Computed values

When Pd [Fm-3m] is calculated with DFT-LDA (remark: doubtful: the average over energy may be far from the value at the Fermi level itself, and can even change the other way), the heat capacity at constant pressure at 300 K is 25.45 J/(mol K) and the entropy at 298.15 K is 35.02 J/(mol K). Experiment gives it a heat capacity of 26 J/(mol K) (300 K) and a standard entropy of 37.8 J/(mol K) (298 K).
When Ca2MgTe3 [P-3m1, no. 164] is calculated with DFT (PBEsol), the heat capacity at constant pressure at 300 K is 147.78 J/(mol K), the entropy at 298.15 K is 242.58 J/(mol K), the long-wavelength refractive index (mean over directions) is 2.725 and the birefringence (extraordinary less ordinary index) is 0.005.
We ran DFT (PBEsol) on KInS2 [R3m, no. 160] and found that its heat capacity at constant pressure at 300 K is 95.88 J/(mol K), its entropy at 298.15 K is 134.56 J/(mol K), its long-wavelength refractive index (mean over directions) is 2.369 and its birefringence (extraordinary less ordinary index) is -0.342.
When Mg2SrO3 [P-3m1] is calculated with DFT (PBEsol), the heat capacity at constant pressure at 300 K is 126.00 J/(mol K), the entropy at 298.15 K is 118.08 J/(mol K), the long-wavelength refractive index (mean over directions) is 1.926 and the birefringence (extraordinary less ordinary index) is 0.005.
When Ca2PCl [R-3m, no. 166] is calculated with DFT (PBEsol), the heat capacity at constant pressure at 300 K is 96.52 J/(mol K), the entropy at 298.15 K is 129.52 J/(mol K) and the long-wavelength refractive index (mean over directions) is 2.397.
When AgScS2 [P3m1, no. 156] is calculated with r2SCAN meta-GGA (remark: doubtful: the result may have an error that comes from the set-up or the analysis), the heat capacity at constant pressure at 300 K is 93.48 J/(mol K).
When SnTe [R3m] is calculated with DFT (PBEsol), the heat capacity at constant pressure at 300 K is 50.64 J/(mol K) and the entropy at 298.15 K is 100.16 J/(mol K). As measured, SnTe (Fm-3m) has a heat capacity of 12.422 cal/(mol K) (298 K) and a standard entropy of 98.7 J/(mol K) (298 K).
When SrTe2 [I4/mcm, no. 140] is calculated with DFT (PBEsol), the heat capacity at constant pressure at 300 K is 75.30 J/(mol K) and the entropy at 298.15 K is 143.49 J/(mol K).
When ordered Sc0.8In0.2N [I4/m, no. 87] is calculated with DFT (PBEsol), the heat capacity at constant pressure at 300 K is 39.34 J/(mol K), the entropy at 298.15 K is 34.46 J/(mol K) and the long-wavelength refractive index (mean over directions) is 3.174.
We ran DFT (PBEsol) on Sr2CaO3 [P-3m1, no. 164] and found that its heat capacity at constant pressure at 300 K is 135.12 J/(mol K), its entropy at 298.15 K is 151.32 J/(mol K), its long-wavelength refractive index (mean over directions) is 1.974 and its birefringence (extraordinary less ordinary index) is 0.002.
We ran DFT (PBEsol) on TiRu2Ge [P4/mmm] (remark: doubtful: the result may have an error that comes from the set-up or the analysis) and found that its heat capacity at constant pressure at 300 K is 93.00 J/(mol K) and its entropy at 298.15 K is 110.28 J/(mol K).
We ran DFT (PBEsol) on Ba3SSe2 [P-3m1, no. 164] and found that its heat capacity at constant pressure at 300 K is 148.56 J/(mol K), its entropy at 298.15 K is 262.44 J/(mol K), its long-wavelength refractive index (mean over directions) is 2.312 and its birefringence (extraordinary less ordinary index) is -0.002.
We ran DFT (PBEsol) on KLiTe [P63/mmc] and found that its heat capacity at constant pressure at 300 K is 71.76 J/(mol K), its entropy at 298.15 K is 118.11 J/(mol K), its long-wavelength refractive index (mean over directions) is 2.121 and its birefringence (extraordinary less ordinary index) is -0.009.